Simulation summary

Compound  Space group  Functional  Rms displacement along one axis at 0 K (Ca) [Å]  Rms displacement along one axis at 0 K (Ga) [Å]  Rms displacement along one axis at 0 K (Sb) [Å]  Rms displacement along one axis at 0 K (Si) [Å]  Rms displacement along one axis at 0 K (O) [Å]
Ca3Ga3SbSi2O14  #150  DFT-r2SCAN  0.056  0.038  0.031  0.043  0.060